r²SCAN+rVV10 predicts that rhombohedral Cs3Bi3NpSe8 in No. 166 has a distance to the next valence band of its spin of 0.19 eV.

r²SCAN+U predicts that orthorhombic K2Zn4Mn2Si4O15 in No. 44 has a distance to the next valence band of its spin of 0.00 eV.

r²SCAN+U+rVV10 gives K4Ti4OI12 in Cm a distance to the next valence band of its spin of 0.03 eV.

r²SCAN+U+rVV10 gives monoclinic CuNi2(SeO3)2Cl2 in No. 12 a distance to the next valence band of its spin of 0.23 eV.

r²SCAN+U predicts that MgInUCl6 in P-31c has a distance to the next valence band of its spin of 0.00 eV and a distance to the valence top of the other spin of 1.63 eV.

r²SCAN+U predicts that rhombohedral CuMnF6 in No. 148 has a distance to the next valence band of its spin of 0.00 eV.

DFT (r2SCAN) gives monoclinic Ag2Cr3NbS8 in No. 10 a distance to the next valence band of its spin of 0.25 eV.

DFT (r2SCAN) predicts that monoclinic Sr2RhTeO6 in No. 12 has a distance to the next valence band of its spin of 0.10 eV.

r²SCAN+U gives Ba4Fe2WMoO12 in C2 a distance to the next valence band of its spin of 0.00 eV.

DFT (r2SCAN) predicts that triclinic NaLi2PdCl6 in No. 1 has a distance to the next valence band of its spin of 0.84 eV and a distance to the valence top of the other spin of 0.84 eV.

r²SCAN+U gives tetragonal Mg30CoAlO32 in No. 123 a distance to the next valence band of its spin of 0.16 eV and a distance to the valence top of the other spin of 0.70 eV.

r²SCAN+rVV10 gives monoclinic TlAg2CaCl8 in No. 10 a distance to the next valence band of its spin of 0.07 eV.

DFT (r2SCAN) gives monoclinic Ba3CuPu2O9 in No. 12 a distance to the next valence band of its spin of 0.09 eV.

r²SCAN+U predicts that HoCu3Fe4O12 in Im-3 has a distance to the next valence band of its spin of 0.00 eV.

DFT (r2SCAN) predicts that monoclinic CuPdP2O7 in No. 5 has a distance to the next valence band of its spin of 0.00 eV.

r²SCAN+rVV10 gives monoclinic BaCuCrTe3 in No. 11 a distance to the next valence band of its spin of 0.03 eV.

r²SCAN+U+rVV10 gives rhombohedral Cs2LiMoCl6 in No. 166 a distance to the next valence band of its spin of 0.00 eV.

r²SCAN+U gives rhombohedral RbK2UF6 in No. 146 a distance to the next valence band of its spin of 0.01 eV.

DFT (r2SCAN) predicts that orthorhombic Co2RhS4 in No. 74 has a distance to the next valence band of its spin of 0.01 eV.

r²SCAN+U gives monoclinic NaBaCr2F9 in No. 14 a distance to the next valence band of its spin of 0.00 eV.

DFT (r2SCAN) predicts that tetragonal KNaCmNbO5 in No. 129 has a distance to the next valence band of its spin of 0.68 eV.

r²SCAN+U predicts that monoclinic NiIr2F8 in No. 12 has a distance to the next valence band of its spin of 0.17 eV.

r²SCAN+rVV10 predicts that triclinic Li2TlReBr8 in No. 2 has a distance to the next valence band of its spin of 0.37 eV.

r²SCAN+U predicts that Fr2WF6 in I4/mmm has a distance to the next valence band of its spin of 0.00 eV.

DFT (r2SCAN) predicts that rhombohedral TlRu(PO4)2 in No. 148 has a distance to the next valence band of its spin of 0.01 eV.

r²SCAN+U gives orthorhombic CdGaCrO4 in No. 74 a distance to the next valence band of its spin of 0.00 eV.

r²SCAN+U gives trigonal Ba2MnPtO6 in No. 164 a distance to the next valence band of its spin of 0.01 eV.

r²SCAN+U gives rhombohedral Ca2HoUO6 in No. 146 a distance to the next valence band of its spin of 1.36 eV and a distance to the valence top of the other spin of 1.27 eV.

r²SCAN+rVV10 predicts that trigonal RbKPaBr6 in No. 163 has a distance to the next valence band of its spin of 0.00 eV and a distance to the valence top of the other spin of 2.39 eV.

r²SCAN+U gives Cs4CaNi3F12 in R-3m a distance to the next valence band of its spin of 0.00 eV and a distance to the valence top of the other spin of 0.17 eV.

DFT (r2SCAN) predicts that monoclinic KIrF5 in No. 15 has a distance to the next valence band of its spin of 0.00 eV.

DFT (r2SCAN) predicts that tetragonal CuFeSe2 in No. 111 has a distance to the next valence band of its spin of 0.11 eV.